cubic copper magnesium chromium selenide (CuMgCr₄Se₈) (space group F4̄3m)
functional: r²SCAN
plasma energy: 1.60 eV
rms electron group velocity at EF: 2.35 ×10⁵ m/s
ρλ: 46.5 ×10⁻¹⁶ Ω m²
current spin polarization: 62 %